First-principles data

formula	space group	functional	result
K₃Ta₂NbSe₉	P4/mmm, No. 123	DFT-PBEsol	cell volume V 386.1 Å³; number of formula units Z 1
AuCl₃	P2₁/c, No. 14	r2SCAN+D3(BJ)	cell volume V (16 atoms) 414.7 Å³
NiCuAg	Cmcm	EAM (force field)	cell volume V (Z = 4) 165.5 Å³
MgCu₃S₂Te₂	R3m, No. 160	DFT-PBEsol	cell volume V (hexagonal axes) 517.6 Å³; number of formula units Z 3
Mg3Zn3Se5Te	P3m1	DFT (r2SCAN)	cell volume V (Z = 1) 305.8 Å³; volume per atom 25.49 Å³
CuHg₂GaS₄	I-42m, No. 121	MS1	cell volume V 356.1 Å³; number of atoms in the cell 16
Ba2Zn2GaGe	P-6m2	DFT (r2SCAN)	cell volume V (6 atoms) 169.3 Å³
inverse spinel CoGa₂O₄	Imma, No. 74	revPBE	cell volume V 302.1 Å³; number of formula units Z 4
ScTiP₂	R-3m, No. 166	r2SCAN+D3(BJ)	cell volume V (hexagonal axes) 199.7 Å³; number of atoms in the cell 12
HfZrW4	F-43m	hybrid DFT (HSE06)	cell volume V 439.1 Å³; number of formula units Z 4
HfV₂In₄	I4/mmm, No. 139	PET-OMat-S (machine-learned potential)	cell volume V 278.1 Å³; number of formula units Z 2
Ti₂Pd₃	C2/m, No. 12	DFT (r2SCAN)	cell volume V 152.4 Å³; number of atoms in the cell 10
Y2Sb	P4/nmm	DFT (r2SCAN)	cell volume V (Z = 2) 169.8 Å³
PtNi₂Ga	I-4m2, No. 119	DFT (r2SCAN)	cell volume V 99.81 Å³; number of formula units Z 2; volume per atom 12.48 Å³
Co₄Pt₃	I4/mmm, No. 139	DFT-PBEsol	cell volume V 176.0 Å³; number of atoms in the cell 14
GaAlNAs	P3m1	DFT-PBEsol	cell volume V (Z = 1) 65.87 Å³